compound  symmetry  functional  result
Ag3LaSb2  P-3m1, no. 164  r²SCAN  cell volume V 143.5 Å³; number of atoms in the cell 6
CsRbLi2Te2  P4mm  r²SCAN  cell volume V 205.6 Å³; number of formula units Z 1